compound; symmetry; theory; shear modulus [GPa]; Young's modulus [GPa]; Poisson ratio; density [g/cm³]; hydrostatic bulk modulus [GPa]; universal anisotropy index
MoSeS; No. 164; r2SCAN+rVV10; 36.9; 90.1; 0.22; 5.93; 39.8; 4.8
Nd2MgGe2; No. 127; r2SCAN; 52.6; 126; 0.20; 6.22; 70.5; 0.65